Y4Ag in I4/mmm / r²SCAN / net magnetic moment: 0.0 μB/atom
BaAu2Ga in Pnma / r²SCAN / states at the Fermi level: 0.26 per eV per atom